Computed values

According to r2SCAN+rVV10, Cs6Au2OBr2 (space group C2/m, monoclinic) has a number of 4p electrons per bromine atom in filled states of 5.8 and a band center ε_4p − E_VBM of occupied Br states of -2.85 eV.

At the r2SCAN level, sodium at an interstitial site (Na_i) in non-crystalline Al0.5N0.5 (mean over sites) (remark: the same calculation in HSE06 failed its lab check in oxides; a learned potential made the glass) shows a donor level (+/0) above E_v of 2.41 eV.